First-principles data

Compound	Space group	System	Functional	Lowest static frequency in the superlattice at 600 K by SCPH in a potential corrected to PBEsol [cm⁻¹]	Static frequency of the softest mode that doubles the cell at 600 K by SCPH in a potential corrected to PBEsol [cm⁻¹]	Static frequency of the lowest optical mode at Γ at 600 K by SCPH in a potential corrected to PBEsol [cm⁻¹]	Anharmonicity σ, with zero-point motion, at 600 K by SCPH in a potential corrected to PBEsol	Volume at 600 K by SCPH in a potential corrected to PBEsol [Å³ per atom]	Vibrational free energy at 600 K by SCPH in a potential corrected to PBEsol [meV per atom]
Cs2KBi	P6_3/mmc, No. 194	temperature: 600	self-consistent phonons (a learned potential corrected by PBEsol, on DFT's structure as the potential relaxed it when warm)	13	13	23	0.59	54.68	-331.2